First-principles data

crystal & space group & theory & result \\
\hline
IrCuMg4 & P4/mmm & PET-OMAD-S (machine-learned potential) & cell volume 119.8 Å³; number of formula units Z 1 \\
IrPdRbO$_{6}$ & P312, No. 149 & DFT (r2SCAN) & cell volume 147.2 Å³; number of atoms in the cell 9 \\
Al$_{4}$Ga$_{3}$InN$_{2}$Sb$_{6}$ & Cm, No. 8 & DFT-PBEsol & cell volume 832.3 Å³; number of atoms in the cell 32; volume per atom 26.01 Å³ \\
MoNbCsO$_{6}$ & Imma, No. 74 & hybrid DFT (HSE06) & cell volume (Z = 4) 554.4 Å³; volume per atom 15.40 Å³ \\